* elpasolite Cs$_2$NaYCl$_6$: PBE cell volume V 1280 Å³, number of atoms in the cell 40, volume per atom 31.99 Å³
* Ti$_2$MoVSi$_4$ in Pmm2: PBE cell volume V 116.1 Å³, number of atoms in the cell 8
* ThCr$_2$B$_6$ in Immm: r²SCAN cell volume V 169.7 Å³, number of formula units Z 2
* CS$_2$ in Pa$\bar{3}$: LDA cell volume V 267.9 Å³, number of atoms in the cell 12